DFT results

NiSn2Te3 [#164] by r²SCAN+rVV10 => cell volume V (6 atoms) 160.9 Å³
SrH4O2Br2 [C2/m] by DFT-HSE06 => conventional cell volume 390.7 Å³, number of atoms in the cell 18, volume per atom 21.70 Å³
α-gallium(III) oxide by DFT-PBEsol => unit-cell volume (hexagonal axes) 291.8 Å³, number of atoms in the cell 30
Cd2Zn2PbGeO8 [#25] by DFT-r2SCAN => cell volume V (Z = 1) 176.1 Å³
Pd2Al [I4/mcm] by DFT-HSE06 => volume of the unit cell 177.5 Å³, number of formula units Z 4
BaCaVO4 [#107] by DFT-PBE => unit-cell volume (Z = 2) 192.7 Å³, volume per atom 13.77 Å³
NbCoCuIn [#216] by r²SCAN+rVV10 => conventional cell volume (16 atoms) 232.0 Å³
In3GaAs2Sb2 [#38] by N12 => unit cell volume 478.4 Å³, number of formula units Z 2, volume per atom 29.90 Å³
monoclinic TaNi3 by DFT (LDA) => unit cell volume (16 atoms) 185.0 Å³, volume per atom 11.56 Å³
Hf5Re4Cu [#129] by DFT-r2SCAN => volume of the unit cell (20 atoms) 345.8 Å³, volume per atom 17.29 Å³
BaV6O11 [P63/mmc] by SCAN => cell volume V 384.8 Å³, number of atoms in the cell 36
half-Heusler yttrium palladium bismuthide [#216] by DFT-r2SCAN => cell volume (12 atoms) 298.9 Å³
Sb4Se3Te3 [#8] by rev-vdW-DF2 => unit cell volume 594.5 Å³, number of formula units Z 2
LaRh6Si4 [#187] by DFT-r2SCAN => volume of the unit cell (Z = 1) 162.4 Å³
Cu3Sn [Pm-3m] by DFT-r2SCAN => cell volume (4 atoms) 56.12 Å³
IrCu11 [#189] by SevenNet-l3i5 (machine-learned potential) => volume of the unit cell 146.2 Å³, number of formula units Z 1